Task: estimate the hybrid DFT (HSE06) result for Si substituting for Ge at the interface between GeO₂ and the Ge(111) substrate (areal density 1.79 × 10¹⁴ cm⁻²) (remark: an idealized interface; this method failed its lab check).
Answer: energy of segregation from the germanium interior to the interface -3.70 eV and dopant-induced potential step at the GeO₂/Ge interface (positive when GeO₂ bands rise relative to Ge) 0.11 eV

Task: estimate the DFT (r2SCAN) result for B in place of Si at the interface of SiO2 on Si(001), graded model (0.42×10¹⁴ per cm²) (remark: a nearly equal site gives another shift; an idealized interface; this method failed its lab check).
Answer: energy of segregation from the silicon interior to the interface -0.11 eV

Q: What does DFT (r2SCAN) give for interfacial tin impurity on germanium lattice sites, NiGe(001) on Ge(001) (areal density 1.03 × 10¹⁴ cm⁻²) (remark: the contact is strongly strained; an idealized interface; this method failed its lab check)?
A: The energy of segregation from the germanium interior to the interface is -0.54 eV, the dopant energy at the interface relative to that in bulk NiGe is -0.56 eV and the transfer energy from bulk Ge to bulk NiGe is 0.02 eV.

Q: What does hybrid DFT (HSE06) give for Al_Si at the WSi₂(110)/Si(001) interface (areal density 1.12 × 10¹⁴ cm⁻²) (remark: an idealized interface; the same calculation in r2SCAN failed its lab check)?
A: The energy of segregation from the silicon interior to the interface is -1.60 eV, the dopant energy at the interface relative to that in bulk WSi₂ is -0.46 eV, the transfer energy from bulk Si to bulk WSi₂ is -1.14 eV and the electron Schottky barrier height shift, doped minus undoped is -0.08 eV.